Simulation summary

crystal  space group  method  result
tetragonal Rb4Cu2Mg5S8  #111  r2SCAN  volume of the unit cell 459.4 Å³; number of atoms in the cell 19; volume per atom 24.18 Å³
spinel HgCr2S4  -  r2SCAN  volume of the unit cell (Z = 8) 1091 Å³
orthorhombic Ti2W3N5  #38  r2SCAN  volume of the unit cell (20 atoms) 198.2 Å³; volume per atom 9.910 Å³
monoclinic Sc4BiSbSe2  #10  r2SCAN  volume of the unit cell 185.7 Å³; number of formula units Z 1
tetragonal NaI3O8  #81  AM05  volume of the unit cell 385.7 Å³; number of atoms in the cell 24; volume per atom 16.07 Å³
orthorhombic AgGaSe2  #72  r²SCAN+D3(BJ)  volume of the unit cell 362.4 Å³; number of atoms in the cell 16; volume per atom 22.65 Å³
orthorhombic CsGa2RuO6  #63  r²SCAN+rVV10  volume of the unit cell 645.2 Å³; number of atoms in the cell 40
BaCuAlSi2S7  P61  r2SCAN  volume of the unit cell 1585 Å³; number of formula units Z 6; volume per atom 22.01 Å³
RbAgI4  C2/m  r²SCAN+rVV10  volume of the unit cell 509.6 Å³; number of formula units Z 2; volume per atom 42.47 Å³
triclinic Mo4Ag  #2  r2SCAN  volume of the unit cell (5 atoms) 79.85 Å³
monoclinic Li3GaH6  #12  PET-OMat-S (machine-learned potential)  volume of the unit cell (20 atoms) 172.3 Å³
orthorhombic ordered ScSb0.2P0.8  #71  HSE12s  volume of the unit cell (20 atoms) 399.9 Å³